Within HSE06 hybrid DFT, monoclinic BiRhBr6 (C2, no. 5) is found to have a calculated band gap of 2.26 eV.

Within HSE06 hybrid DFT, tetragonal HfZr15O32 (I-42m, no. 121) is found to have a calculated band gap of 5.73 eV.